First-principles data

Pd2Cu2Au7 [Immm]
functional: DFT (r2SCAN)
electrons per atom (filled shells, Pd 4d): 9.5
band centre from the Fermi level (filled shells, Pd 4d): -2.53 eV
electrons per atom (filled shells, Cu 3d): 9.8
band centre from the Fermi level (filled shells, Cu 3d): -2.36 eV
electrons per atom (filled shells, Au 5d): 9.8
band centre from the Fermi level (filled shells, Au 5d): -4.19 eV

Y2InSbO7 [Imma]
functional: DFT (r2SCAN)
electrons per atom (filled shells, Y 4d): 1.1
band centre from the valence band top (filled shells, Y 4d): -2.85 eV
electrons per atom (filled shells, In 5s): 0.5
band centre from the valence band top (filled shells, In 5s): -4.86 eV
electrons per atom (filled shells, In 5p): 0.7
band centre from the valence band top (filled shells, In 5p): -3.31 eV

MoZn6 [#225]
functional: DFT (r2SCAN)
electrons per atom (filled shells, Mo 4d): 6.4
band centre from the Fermi level (filled shells, Mo 4d): -1.08 eV
electrons per atom (filled shells, Zn 3d): 10
band centre from the Fermi level (filled shells, Zn 3d): -6.84 eV

Ag13Au2 [#2]
functional: DFT (r2SCAN)
electrons per atom (filled shells, Ag 4d): 9.9
band centre from the Fermi level (filled shells, Ag 4d): -4.74 eV
electrons per atom (filled shells, Au 5d): 9.8
band centre from the Fermi level (filled shells, Au 5d): -4.33 eV

Au7Al2Sn2 [#2]
functional: DFT (r2SCAN)
electrons per atom (filled shells, Sn 5p): 2.6
band centre from the Fermi level (filled shells, Sn 5p): -3.60 eV

CaMg2In9 [#123]
functional: DFT (r2SCAN)
electrons per atom (filled shells, In 5s): 1.3
band centre from the Fermi level (filled shells, In 5s): -5.02 eV
electrons per atom (filled shells, In 5p): 2.1
band centre from the Fermi level (filled shells, In 5p): -3.24 eV

SrMg2InSn2 [#164]
functional: DFT (r2SCAN)
electrons per atom (filled shells, In 5s): 1.6
band centre from the Fermi level (filled shells, In 5s): -5.02 eV
electrons per atom (filled shells, In 5p): 2.3
band centre from the Fermi level (filled shells, In 5p): -3.40 eV
electrons per atom (filled shells, Sn 5s): 1.7
band centre from the Fermi level (filled shells, Sn 5s): -6.98 eV

LaCu2GaP [#107]
functional: DFT (r2SCAN)
electrons per atom (filled shells, Ga 4s): 1.2
band centre from the Fermi level (filled shells, Ga 4s): -6.84 eV
electrons per atom (filled shells, Ga 4p): 2.4
band centre from the Fermi level (filled shells, Ga 4p): -2.85 eV
electrons per atom (filled shells, P 3p): 3.8
band centre from the Fermi level (filled shells, P 3p): -4.07 eV

Mg2Ir5B2As [#127]
functional: DFT (r2SCAN)
electrons per atom (filled shells, Ir 5d): 8.1
band centre from the Fermi level (filled shells, Ir 5d): -3.67 eV
electrons per atom (filled shells, B 2p): 2.6
band centre from the Fermi level (filled shells, B 2p): -5.70 eV
electrons per atom (filled shells, As 4s): 1.6
band centre from the Fermi level (filled shells, As 4s): -12.80 eV

Pt6ZnGa8 [#148]
functional: DFT (r2SCAN)
electrons per atom (filled shells, Pt 5d): 9.0
band centre from the Fermi level (filled shells, Pt 5d): -3.98 eV
electrons per atom (filled shells, Zn 3d): 10
band centre from the Fermi level (filled shells, Zn 3d): -7.60 eV
electrons per atom (filled shells, Ga 4s): 1.1
band centre from the Fermi level (filled shells, Ga 4s): -7.36 eV

YPdBi [P63mc]
functional: DFT (r2SCAN)
electrons per atom (filled shells, Y 4d): 2.0
band centre from the Fermi level (filled shells, Y 4d): -3.07 eV
electrons per atom (filled shells, Pd 4d): 9.3
band centre from the Fermi level (filled shells, Pd 4d): -3.76 eV
electrons per atom (filled shells, Bi 6s): 1.6
band centre from the Fermi level (filled shells, Bi 6s): -12.01 eV

Hf2ZnGa [#38]
functional: DFT (r2SCAN)
electrons per atom (filled shells, Hf 5d): 3.2
band centre from the Fermi level (filled shells, Hf 5d): -1.74 eV
electrons per atom (filled shells, Zn 3d): 9.9
band centre from the Fermi level (filled shells, Zn 3d): -7.40 eV
electrons per atom (filled shells, Ga 4s): 1.2
band centre from the Fermi level (filled shells, Ga 4s): -6.99 eV

SrZn2As2 [#139]
functional: DFT (r2SCAN)
electrons per atom (filled shells, Zn 3d): 10
band centre from the valence band top (filled shells, Zn 3d): -7.72 eV
electrons per atom (filled shells, As 4s): 1.8
band centre from the valence band top (filled shells, As 4s): -11.02 eV
electrons per atom (filled shells, As 4p): 4.7
band centre from the valence band top (filled shells, As 4p): -2.96 eV

KNiAsF6 [#143]
functional: r²SCAN+U
electrons per atom (filled shells, K 3p): 6.0
band centre from the valence band top (filled shells, K 3p): -10.81 eV
electrons per atom (filled shells, Ni 3d): 8.1
band centre from the valence band top (filled shells, Ni 3d): -2.29 eV
electrons per atom (filled shells, As 4s): 1.7
band centre from the valence band top (filled shells, As 4s): -7.17 eV

Tl2IrF6 [#164]
functional: DFT (r2SCAN)
electrons per atom (filled shells, Tl 6s): 1.9
band centre from the valence band top (filled shells, Tl 6s): -2.92 eV
electrons per atom (filled shells, Tl 6p): 0.4
band centre from the valence band top (filled shells, Tl 6p): -4.67 eV
electrons per atom (filled shells, Ir 5d): 6.5
band centre from the valence band top (filled shells, Ir 5d): -3.29 eV

Y3CuGa3Sn2 [P-62m]
functional: DFT (r2SCAN)
electrons per atom (filled shells, Y 4d): 2.2
band centre from the Fermi level (filled shells, Y 4d): -2.42 eV
electrons per atom (filled shells, Cu 3d): 9.7
band centre from the Fermi level (filled shells, Cu 3d): -3.66 eV
electrons per atom (filled shells, Ga 4s): 1.2
band centre from the Fermi level (filled shells, Ga 4s): -6.41 eV

Ba2CdPuS5 [Cmc21]
functional: r²SCAN+rVV10
electrons per atom (filled shells, Ba 5p): 6.0
band centre from the valence band top (filled shells, Ba 5p): -11.87 eV
electrons per atom (filled shells, Cd 4d): 10
band centre from the valence band top (filled shells, Cd 4d): -7.68 eV
electrons per atom (filled shells, Pu 6d): 2.4
electrons per atom (filled shells, Pu 5f): 5.1

Mn2NiCuN [#123]
functional: DFT (r2SCAN)
electrons per atom (filled shells, Mn 3d): 5.5
band centre from the Fermi level (filled shells, Mn 3d): -3.34 eV
electrons per atom (filled shells, Ni 3d): 8.8
band centre from the Fermi level (filled shells, Ni 3d): -2.15 eV
electrons per atom (filled shells, Cu 3d): 9.8
band centre from the Fermi level (filled shells, Cu 3d): -3.07 eV

L21 Co2CrSi
functional: DFT (r2SCAN)
electrons per atom (filled shells, Co 3d): 7.9
band centre from the Fermi level (filled shells, Co 3d): -2.30 eV
electrons per atom (filled shells, Cr 3d): 5.2
band centre from the Fermi level (filled shells, Cr 3d): -2.11 eV
electrons per atom (filled shells, Si 3p): 3.1
band centre from the Fermi level (filled shells, Si 3p): -4.74 eV

LaSc2Mg9 [#166]
functional: DFT (r2SCAN)
electrons per atom (filled shells, La 5d): 3.0
band centre from the Fermi level (filled shells, La 5d): -1.30 eV
electrons per atom (filled shells, La 4f): 0.1
band centre from the Fermi level (filled shells, La 4f): -0.79 eV
electrons per atom (filled shells, Sc 3d): 1.9
band centre from the Fermi level (filled shells, Sc 3d): -0.78 eV

NaLiYCl5 [#15]
functional: r²SCAN+rVV10
electrons per atom (filled shells, Y 4d): 1.6
electrons per atom (filled shells, Cl 3p): 5.6
band centre from the valence band top (filled shells, Cl 3p): -1.06 eV

CoAl6 [#63]
functional: DFT (r2SCAN)
electrons per atom (filled shells, Co 3d): 8.1
band centre from the Fermi level (filled shells, Co 3d): -2.47 eV
electrons per atom (filled shells, Al 3p): 2.1
band centre from the Fermi level (filled shells, Al 3p): -4.70 eV

ScGaSn2 [#123]
functional: DFT (r2SCAN)
electrons per atom (filled shells, Sn 5s): 1.4
band centre from the Fermi level (filled shells, Sn 5s): -7.23 eV
electrons per atom (filled shells, Sn 5p): 2.6
band centre from the Fermi level (filled shells, Sn 5p): -3.60 eV

PuV3O9 [#15]
functional: r²SCAN+U
electrons per atom (filled shells, O 2p): 4.7
band centre from the valence band top (filled shells, O 2p): -4.27 eV